First-principles data

r2SCAN with HSE06 band edges predicts that substitutional Mg on the Y site in orthorhombic perovskite YGaO3 has a 0–0 transition energy for electron capture starting from charge state 0 of 4.76 eV, a Franck-Condon shift d_FC for capture of an electron by a center of charge 0 of 1.36 eV, an average phonon energy ⟨ħω⟩ for electron trapping at a defect of charge 0 of 51 meV, a lower-bound estimate of the Huang–Rhys parameter S for electron trapping in charge state 0 of 26.4, a classical electron capture barrier for charge state 0 of 2.13 eV and an E_em (radiative e⁻ capture, initial charge 0) of 3.40 eV.

r2SCAN with HSE06 band edges predicts that substitutional Cr on the Cu site in CuAuGa2O4 (space group #187) has a ZPL (h⁺ capture at q = 0) of 0.78 eV, a reorganization energy for hole capture by the q = 0 defect of 0.20 eV, a mean energy of the phonons coupled to hole capture by a centre of charge 0 of 76 meV, a lower bound on the electron–phonon coupling strength (Huang–Rhys S) for hole capture at defect charge 0 of 2.6, a classical hole capture barrier from the configuration coordinate diagram (initial charge 0) of 0.42 eV and a luminescence band maximum for radiative capture of a hole by the defect with charge 0 of 0.58 eV.